{"compound": "CsK2Rb2F5", "space_group": "C2/m", "method": "PET-OMat-S (machine-learned potential)", "unit cell volume [Å³]": 461.9, "number of formula units Z": 2}
{"compound": "scheelite-type BaMoO4", "space_group": "I41/a", "method": "DFT (PBEsol)", "unit cell volume [Å³]": 392.1, "number of formula units Z": 4, "volume per atom [Å³]": 16.34}